Crystal; Symmetry; Functional; Result
orthorhombic Br1 In1 S1; Pmn2_1; r²SCAN; "cell volume V 185.0 Å³; number of atoms in the cell 6"
orthorhombic Ni1 Y2 Zn1; Amm2; SevenNet-l3i5 (machine-learned potential); "unit cell volume 178.2 Å³; number of formula units Z 2; volume per atom 22.28 Å³"
α-Sr3(PO4)2; R-3m; r²SCAN; "unit cell volume (hexagonal axes) 498.8 Å³; number of formula units Z 3"
orthorhombic Cu1 F5 Mg3 Sb1; Pmn2_1; r²SCAN+rVV10; "volume of the conventional unit cell 1035 Å³; number of atoms in the cell 80"
β-NaBH4; P4_2/nmc; PBE0; volume of the conventional unit cell (Z = 2) 109.6 Å³
orthorhombic O6 Si2 Ti1; C222; GGA-PBEsol; cell volume V (Z = 2) 283.4 Å³
orthorhombic As1 Ga2 O8 Ta1; Cmmm; r²SCAN+D3(BJ); "unit cell volume 242.5 Å³; number of atoms in the cell 24"
C14H20CoN10O8; P-1; r²SCAN+rVV10; "conventional cell volume (Z = 1) 465.3 Å³; volume per atom 8.780 Å³"
rhombohedral Cl2 Pt1 Th2; R-3m; r²SCAN+rVV10; "unit cell volume (hexagonal axes) 411.1 Å³; number of formula units Z 3; volume per atom 27.41 Å³"
AuSiNS; Pna21; r²SCAN+rVV10; unit cell volume (48 atoms) 837.1 Å³
Cs2TeCl2Br4; I4/mmm; GGA-PBEsol; "unit-cell volume 620.6 Å³; number of formula units Z 2"
NaAg4Br5; C2/m; PET-OMat-S (machine-learned potential); conventional cell volume (Z = 2) 507.3 Å³
amakinite (Fe(OH)2); -; GGA-PBE; volume of the unit cell (Z = 1) 43.15 Å³
trigonal Pd2 Pt1; P-3m1; SevenNet-0 (machine-learned potential); unit cell volume (Z = 1) 46.67 Å³
tetragonal Al1 Ga1 P2; P-4m2; r²SCAN; "unit cell volume 81.67 Å³; number of formula units Z 1"
tetragonal Cr1 Mg3 O5; P4/nmm; PBE+U; "volume of the unit cell 207.5 Å³; number of formula units Z 2"
tetragonal In1 Pt9 Sb2; P4/mmm; r²SCAN; unit cell volume (Z = 1) 197.5 Å³
cubic Co8 Fe4 Ge3 Si1; Pm-3m; LAK; "volume of the conventional unit cell 190.7 Å³; number of formula units Z 1"
Bi3HfTiTa11O36; P1; r²SCANh; "unit cell volume (52 atoms) 672.4 Å³; volume per atom 12.93 Å³"
monoclinic Cu1 Pd1 Zn4; C2/m; HSE; "unit-cell volume 167.8 Å³; number of atoms in the cell 12"
rhombohedral Cu1 P1 Se1 Te1; R3m; HSE; "unit-cell volume (hexagonal axes) 291.5 Å³; number of atoms in the cell 12"
orthorhombic Ag2 Nb1 Ta1 Te5; Cmc2_1; r²SCAN+rVV10; volume of the unit cell (36 atoms) 879.1 Å³
MgZr2Hg3; P4/mmm; r²SCAN; "unit cell volume 124.9 Å³; number of atoms in the cell 6"
Ga4PBi3; P-43m; LDA; "unit-cell volume 224.2 Å³; number of atoms in the cell 8"
monoclinic H1 Mg1 O4 Sb1; Pm; r²SCAN; "unit cell volume 68.53 Å³; number of formula units Z 1"
rock-salt InP; Fm-3m; PET-OMat-S (machine-learned potential); unit cell volume (8 atoms) 169.8 Å³
MgS; P63mc; r²SCAN; "unit-cell volume (Z = 8) 363.0 Å³; volume per atom 22.69 Å³"
YAgZnAl2; I4mm; GGA-PBEsol; unit-cell volume (Z = 2) 187.1 Å³
monoclinic Hf1 O7 Ru1 Ta1; P2_1/c; r²SCAN+rVV10; "unit cell volume 825.6 Å³; number of formula units Z 8; volume per atom 10.32 Å³"
tetragonal Cu1 N1 Se1 Th1; P4/nmm; r²SCAN; "unit cell volume 144.9 Å³; number of atoms in the cell 8; volume per atom 18.11 Å³"
tetragonal F9 K7 Mg3 O12 Os2 Ta2; P4/nmm; r²SCAN+rVV10; unit cell volume (70 atoms) 862.4 Å³
tetragonal Hf1 P2 Ru2; I4/mmm; HSE; unit cell volume (10 atoms) 143.0 Å³